Simulation summary

RuRh4Ga5 (space group P4/mmm) by r2SCAN meta-GGA => principal EFG component V_zz at the Ru site 4.01 ×10²¹ V/m², Ru-site field-gradient asymmetry parameter 0.00, modulus of the ruthenium nuclear quadrupole coupling e²Qq/h 44.6 MHz, highest pure quadrupole resonance frequency of ruthenium 13.4 MHz
YbSi2(11-20)/BPO4(100) interface by r2SCAN+rVV10 => shortest distance across the interface 2.45 Å, interfacial dipole energy 0.86 eV